Calculated properties

Formula; Symmetry; Method; Result
MgFe2O4; Imma; BLYP; unit cell volume (Z = 4) 303.8 Å³
neodymium metaborate; C2/c; r²SCAN; unit cell volume (Z = 4) 406.4 Å³
InZn2AgSe4; Cm; GGA-PBE; "cell volume V 418.9 Å³; number of formula units Z 2"
Ga3IrLa; I4mm; PET-OMat-S (machine-learned potential); "unit cell volume 203.1 Å³; number of formula units Z 2"
full-Heusler InMnCu2; -; r²SCAN; "unit cell volume 235.0 Å³; number of formula units Z 4"
Mg3Bi2Sb2; R-3m; optB86b-vdW; "conventional cell volume (hexagonal axes) 677.0 Å³; number of atoms in the cell 21"
tetragonal CrB; I41/amd; GGA-PBEsol; cell volume V (Z = 8) 130.0 Å³
Ti3Li5O8; C2; r²SCAN; "conventional cell volume (Z = 8) 1137 Å³; volume per atom 8.880 Å³"
Ba4SbPO; I4mm; r2SCAN+rVV10; "volume of the conventional unit cell 475.6 Å³; number of formula units Z 2; volume per atom 33.97 Å³"
TiGe; P4/mmm; HSE12+SOC; "unit cell volume 30.94 Å³; number of formula units Z 1"
MoHfB4; Immm; HSE; "volume of the conventional unit cell (12 atoms) 110.3 Å³; volume per atom 9.191 Å³"
GeSnSeTe; P63mc; r2SCAN+rVV10; volume of the conventional unit cell (8 atoms) 274.2 Å³
Li5Lu2B2; P-6m2; GGA-PBE; cell volume V (Z = 1) 170.8 Å³
BiIn2Au2; P-3m1; r²SCAN; "unit cell volume 125.8 Å³; number of atoms in the cell 5"
AuAg3Mg4; Im-3m; rSCAN; "unit-cell volume 284.4 Å³; number of formula units Z 2; volume per atom 17.77 Å³"
AlGaN2; P3m1; MACE-MPA-0 (machine-learned potential); "cell volume V 89.50 Å³; number of formula units Z 2"